{"formula": "trigonal WV3S6Te2", "sg": "No. 156", "xc": "PBEsol", "density of states N(E) averaged over approximately E_F ± 0.4 eV [states/eV per atom]": 0.407, "spin polarisation in the vicinity of the Fermi level [%]": -33.36, "maximum local spin moment [μB]": 1.001}
{"formula": "tetragonal BaIn4Ga3", "sg": "No. 123", "case": "neutral Ga vacancy (8-fold site), calculated in a cell of 32 atoms", "xc": "HSE06", "density of states N(E) averaged over approximately E_F ± 0.4 eV [states/eV per atom]": 0.280}
{"formula": "tetragonal MgLaPt", "sg": "No. 129", "case": "Au at the Pt position, on 1 of 8 sublattice sites", "xc": "TM", "density of states N(E) averaged over approximately E_F ± 0.4 eV [states/eV per atom]": 0.722}
{"formula": "tetragonal Fe6AlGaSi4", "sg": "No. 139", "case": "[001] axis strained uniaxially by +3%", "xc": "rMGGAC", "density of states N(E) averaged over approximately E_F ± 0.4 eV [states/eV per atom]": 0.520}
{"formula": "tetragonal Zr6CO5", "sg": "No. 123", "xc": "HSE06", "density of states N(E) averaged over approximately E_F ± 0.4 eV [states/eV per atom]": 0.262}
{"formula": "orthorhombic VZnHgGa", "sg": "No. 51", "xc": "vdW-DF-cx", "density of states N(E) averaged over approximately E_F ± 0.4 eV [states/eV per atom]": 0.599}
{"formula": "trigonal Sc2BiSb", "sg": "No. 156", "case": "4/4 superlattice", "xc": "PBEsol", "remark": "doubtful: differences from other cells or methods may come from unequal k-meshes, smearings or other settings", "density of states N(E) averaged over approximately E_F ± 0.4 eV [states/eV per atom]": 0.286}
{"formula": "tetragonal MnGaSn", "sg": "No. 139", "case": "FM", "xc": "r2SCAN", "density of states N(E) averaged over approximately E_F ± 0.4 eV [states/eV per atom]": 0.438, "spin polarisation in the vicinity of the Fermi level [%]": -30.07, "maximum local spin moment [μB]": 3.626}
{"formula": "cubic Pt2Al", "sg": "No. 225", "case": "Ir at the Pt position, on 1 of 16 sublattice sites", "xc": "PBEsol", "density of states N(E) averaged over approximately E_F ± 0.4 eV [states/eV per atom]": 0.341}
{"formula": "triclinic SnGe4Si", "sg": "No. 1", "case": "neutral Ge on the Si site (next to 2 Ge and 2 Sn), calculated in a cell of 24 atoms", "xc": "HSE06", "density of states N(E) averaged over approximately E_F ± 0.4 eV [states/eV per atom]": 0.016}
{"formula": "C14 TiCr2", "sg": "No. 194", "xc": "LDA", "density of states N(E) averaged over approximately E_F ± 0.4 eV [states/eV per atom]": 0.800}
{"formula": "Sc6Sb2PS3", "sg": "C2/m", "case": "on the lattice of Sc6As2PS3", "xc": "r2SCAN", "density of states N(E) averaged over approximately E_F ± 0.4 eV [states/eV per atom]": 0.379}